Simulation summary

compound; space group; functional; free path beyond which half of the heat is carried at 300 K by the Boltzmann equation in HSE06 [nm]; share of the heat-carrying phonons' scattering that is by four-phonon collisions at 300 K by the Boltzmann equation in HSE06 [%]; rise in the lattice thermal conductivity in HSE06 at 300 K with one isotope of each element [%]
NiMg3O4; Pm-3m; HSE06; 198.7; 5.8; 5.1